formula  space group  system  method  remark  workfunction [eV]
tetragonal Ta5Te2(001) surface  No. 139  -  rev-vdW-DF2  -  4.10
hexagonal CeZnIn(10-10) surface  No. 194  top layer ZnIn, then 2 Ce  r2SCAN  -  4.47
Mg2Rh5GeB2  P4/mbm  (210) surface, ending in Rh2B2 over Rh  r2SCAN  -  4.88
tetragonal YMn2Si2(100) surface  No. 139  slab thickness = 3.8 Å  HSE12  doubtful  4.07